Computed values

| compound | symmetry | system | method | energy of cleavage [J/m^2] |
|---|---|---|---|---|
| Mo$_{2}$S$_{3}$Se | Pm | two-dimensional crystal, layer count 1 | r²SCAN+D3(BJ) | 0.44 |
| InTe | R3m | two-dimensional crystal, 3 layers thick | PBE+D3(BJ) | 0.32 |
| BP | P63/mmc | sheet, 5 layers | rev-vdW-DF2 | 0.40 |
| ZrMo$_{2}$O$_{8}$ | P-3m1 | two-dimensional crystal, layer count 1 | PBE+D3(BJ) | 0.45 |